Computed values

Sc3RhZn [Cmcm]; DFT (r2SCAN); stiffness matrix element C44 45.5 GPa; stiffness matrix element C55 35.4 GPa; stiffness matrix element C66 50.3 GPa
Pd15Cu4Au [P4/mmm]; DFT (r2SCAN); interband ε2 averaged over 800–2500 nm 36